Simulation summary

2H-NbS2 (P63/mmc), Li substituting for Nb, 1 in 8 by MACE-MPA-0 (machine-learned potential) (remark: doubtful: it includes the strain energy of another functional's geometry) -> substitutional energy 3.24 eV
TaRh₄Al₅ (P4/mmm, No. 123), Zn-for-Al substitution (site 1 of 3), substitution level 1/20 by r²SCAN+rVV10 -> substitutional energy 0.95 eV
La₂InSi₂ (P4/mbm, No. 127), Bi-for-Si substitution, substitution level 1/12 by DFT-PBEsol -> substitutional energy 0.49 eV
PtSi3P2 (P1), Sb substituting for Si (site 3 of 6), 1 in 24 by DFT-HSE06 (remark: doubtful: it includes the strain energy of another functional's geometry) -> substitutional energy 2.09 eV
Sc₅Ge₃ (P6₃/mcm, No. 193), Na-for-Ge substitution, substitution level 1/12 by DFT-PBEsol -> substitutional energy 4.51 eV
MgCu₂SiSe₄ (Pmn2₁, No. 31), Be-for-Cu substitution, substitution level 1/8 by DFT-r2SCAN -> substitutional energy 0.85 eV
TiCr₂ (Fd3̄m, No. 227), Li-for-Ti substitution, substitution level 1/8 by DFT-HSE06 -> substitutional energy 3.46 eV
Mo3SnS6Se2 (P3m1), P substituting for S (site 2 of 6), 1 in 18 by DFT (LDA) (remark: doubtful: it includes the strain energy of another functional's geometry) -> substitutional energy 1.57 eV
Be₂HgZn₃Te₆ (Cm, No. 8), Cl-for-Te substitution (site 6 of 6), substitution level 1/18 by DFT-r2SCAN (remark: doubtful) -> substitutional energy 0.83 eV
Sc₂Co₃Si (P6₃/mmc, No. 194), Ge-for-Si substitution, substitution level 1/6 by MACE-MPA-0 (machine-learned potential) -> substitutional energy 0.60 eV
Tl2BiAsTe4 (P2/m), Si substituting for As, 1 in 4 by r²SCAN+SOC (remark: doubtful: it includes the strain energy of another functional's geometry) -> substitutional energy 0.56 eV
AgAl (Fd3̄m, No. 227), In-for-Al substitution, substitution level 1/16 by DFT-PBEsol -> substitutional energy 0.37 eV